Calculated properties

crystal & symmetry & system & method & remark & result \\
\hline
orthorhombic PtSe$_{4}$Sn & Imma & - & DFT (r2SCAN) & - & lowest optical phonon at the zone centre (negative if imaginary) 60.00 cm⁻¹; mean linear thermal expansion coefficient at 300 K 6.928 10⁻⁶/K; mean Grüneisen parameter at 300 K 0.550; heat capacity at constant pressure at 300 K 142.86 J/(mol K); entropy at 298.15 K 214.26 J/(mol K) \\
amorphous SiO$_{1.53}$N$_{0.31}$ & - & - & r²SCAN+rVV10 & a learned potential made the glass; the cells have voids & vibrational entropy at 300 K 1.55 k_B per atom; zero-point energy 106 meV/atom \\
melilite-type Ba$_{2}$Ge$_{2}$MgO$_{7}$ & - & - & DFT (r2SCAN) & - & vibrational entropy (50 K) 26 J/(mol K); vibrational entropy (100 K) 84 J/(mol K); vibrational entropy (200 K) 188 J/(mol K); vibrational entropy (298 K) 272 J/(mol K); vibrational entropy (600 K) 452 J/(mol K); vibrational entropy (1000 K) 598 J/(mol K) \\
monoclinic Cu$_{3}$O$_{6}$Pd & P2/m & - & DFT (r2SCAN) & - & energy above hull 53 meV/atom; cohesive energy 3.84 eV/atom; states at Fermi level 0.24 per eV per atom; unenhanced Sommerfeld coefficient 5.6 mJ/(mol K²); density 6.48 g/cm³ \\
Pd$_{3}$In with nickel occupying 7 out of 18 palladium sites and antimony occupying 2 out of 6 indium sites & - & - & DFT (r2SCAN) & it fails the test of stability & volume change on forming from the elements -12.54 %; heat of formation -0.2836 eV/atom; energy above competing phases 0.1022 eV/atom \\
tetragonal PtRuScZr & I-4m2 & - & PBEsol+DMFT & - & electronic heat capacity coefficient γ 7.080 mJ/(mol K²) \\
tetragonal CaHfPt$_{2}$Ti & I-4m2 & - & PBEsol+DMFT & - & electronic heat capacity coefficient γ 6.945 mJ/(mol K²) \\
hexagonal GaGeSr & P6$_{3}$/mmc & - & DFT (r2SCAN) & - & isochoric heat capacity (50 K) 30.3 J/(mol K); isochoric heat capacity (100 K) 55.2 J/(mol K); isochoric heat capacity (200 K) 68.7 J/(mol K); isochoric heat capacity (298 K) 72.0 J/(mol K); isochoric heat capacity (600 K) 74.1 J/(mol K); isochoric heat capacity (1000 K) 74.7 J/(mol K) \\
monoclinic HfRh$_{3}$Si$_{2}$ & C2/m & - & DFT (r2SCAN) & - & energy above hull 75 meV/atom; cohesive energy 6.26 eV/atom; states at Fermi level 0.47 per eV per atom; unenhanced Sommerfeld coefficient 6.72 mJ/(mol K²); density 10.06 g/cm³; formation energy with spin-orbit coupling -0.923 eV/atom \\
L12 Co$_{3}$Pd & - & - & DFT (r2SCAN) & - & energy above hull 56 meV/atom; cohesive energy 4.52 eV/atom; states at Fermi level 0.73 per eV per atom; unenhanced Sommerfeld coefficient 6.88 mJ/(mol K²); density 9.79 g/cm³ \\
tetragonal AlMn$_{3}$Ta$_{2}$ & P4/mmm & -3.6% biaxial strain in the (110) plane, other dimensions held & PBEsol+DMFT & - & electronic heat capacity coefficient γ 24.540 mJ/(mol K²) \\
cubic Al$_{2}$Pd & Fm-3m & - & DFT (PBEsol) & - & mean linear thermal expansion coefficient at 300 K 9.477 10⁻⁶/K; mean Grüneisen parameter at 300 K 1.525; heat capacity at constant pressure at 300 K 69.99 J/(mol K); entropy at 298.15 K 86.07 J/(mol K) \\
orthorhombic LuO$_{4}$Sb & Cmmm & - & DFT (PBEsol) & - & lowest optical phonon at the zone centre (negative if imaginary) 102.9 cm⁻¹; mean linear thermal expansion coefficient at 300 K 2.991 10⁻⁶/K; mean Grüneisen parameter at 300 K 0.627; heat capacity at constant pressure at 300 K 115.44 J/(mol K); entropy at 298.15 K 122.34 J/(mol K) \\
Ni2PdCuN & P4/mmm & - & DFT (r2SCAN) & - & energy above hull 51 meV/atom; cohesive energy 4.42 eV/atom; states at Fermi level 0.82 per eV per atom; unenhanced Sommerfeld coefficient 9.65 mJ/(mol K²); density 9.20 g/cm³ \\
tetragonal FGe$_{3}$La$_{5}$ & I4/mcm & - & DFT (r2SCAN) & - & energy above hull 64 meV/atom; cohesive energy 4.94 eV/atom; states at Fermi level 0.72 per eV per atom; unenhanced Sommerfeld coefficient 15.21 mJ/(mol K²); density 6.42 g/cm³ \\
tetragonal GaLa$_{2}$Pt$_{4}$Sn$_{3}$ & P-4m2 & - & DFT (r2SCAN) & - & energy above hull 21 meV/atom; cohesive energy 5.31 eV/atom; states at Fermi level 0.50 per eV per atom; unenhanced Sommerfeld coefficient 11.9 mJ/(mol K²); density 11.2 g/cm³; formation energy with spin-orbit coupling -0.967 eV/atom \\